DFT results

When sodium yttrium sulfide in R-3m is calculated with PET-OMAD-S (machine-learned potential), the bulk modulus is 47 GPa.
When Ba2O2F2 in C2/m is calculated with the Bethe-Salpeter equation (on r2SCAN's bands), the binding energy of the lowest singlet exciton by the Bethe-Salpeter equation is 1.765 eV, the height of the first bright exciton above the lowest singlet is 1518 meV, the total oscillator strength of the first bright exciton is 0.12 per nm³ and the height of the lowest singlet exciton above the lowest triplet is 1029.5 meV.